Compound, Space group, Method, Result
Cu₂CaGeS₄, I222, PBEsol, unit cell volume (16 atoms) 319.7 Å³
Fe₄LaSb₁₂, Im3̄, r2SCAN+D4, unit cell volume (34 atoms) 761.3 Å³; volume per atom 22.39 Å³
NbCa₃O₅, P2₁/c, r²SCAN, unit cell volume (Z = 8) 944.6 Å³; volume per atom 13.12 Å³
HoCu11Si, C2/m, r²SCAN, unit cell volume 332.8 Å³; number of atoms in the cell 26
CuY₄S₂, Cmcm, r²SCAN, unit cell volume (28 atoms) 663.0 Å³; volume per atom 23.68 Å³
Al₂InP₃, Cmc2₁, HSE06, unit cell volume 529.2 Å³; number of atoms in the cell 24
Sc₄Se₃S₂, R3̄m, r2SCAN+rVV10, "unit cell volume (hexagonal axes, Z = 3) 572.4 Å³"
BiLiTe₂, R3̄m, PET-OMAD-S (machine-learned potential), "unit cell volume (hexagonal axes, Z = 3) 340.7 Å³"
YAu2Si, Pnma, r²SCAN, unit cell volume (Z = 4) 304.3 Å³; volume per atom 19.02 Å³
Ni₂SrC₂, I4/mmm, r²SCAN, unit cell volume (10 atoms) 127.7 Å³
Nb3Br8, R-3m, LDA, unit cell volume (hexagonal axes) 1597 Å³; number of atoms in the cell 66
Cs2CdHgBr6, Fm-3m, r²SCAN, unit cell volume (40 atoms) 1389 Å³
Al₂La₅CsN₂, P4/mmm, r²SCAN, unit cell volume (10 atoms) 281.0 Å³; volume per atom 28.10 Å³
InHf₃P, Cmcm, MACE-MPA-0 (machine-learned potential), unit cell volume 413.7 Å³; number of atoms in the cell 20
Co₇AgSr₁₆Te₈O₄₈, P1̄, r2SCAN+U, unit cell volume 1021 Å³; number of atoms in the cell 80
Al₂CuAgTe₄, I4̄, r2SCAN+rVV10, unit cell volume (Z = 2) 457.3 Å³
rock-salt HfN, -, r²SCAN, unit cell volume (Z = 4) 91.83 Å³
USr₃N₄, Fmm2, r²SCAN, unit cell volume 563.5 Å³; number of atoms in the cell 32
Xe, Fm3̄m, PET-OMAD-S+D3(BJ) (machine-learned potential), unit cell volume 220.4 Å³; number of atoms in the cell 4
AgSb, P2₁/m, optB88-vdW, unit cell volume 91.66 Å³; number of formula units Z 2
Rb₂SiS₃, C2/m, PBE, unit cell volume (24 atoms) 751.7 Å³; volume per atom 31.32 Å³
Ga₃In₂As₅, R3m, PET-MAD-S 1.6 (machine-learned potential), "unit cell volume (hexagonal axes, 30 atoms) 752.5 Å³"
C₂GeSi₇, Imm2, r²SCAN, unit cell volume 321.9 Å³; number of atoms in the cell 20
CaCrF6, R-3m, r²SCAN, "unit cell volume (hexagonal axes, Z = 3) 277.0 Å³"